IrO2 [P42/mnm], (110) surface by DFT-r2SCAN -> surface energy γ 1.78 J/m2
(11-20) silver aluminium diselenide surface [R-3m], 5.6 Å film by TM -> VBM depth below vacuum 5.56 eV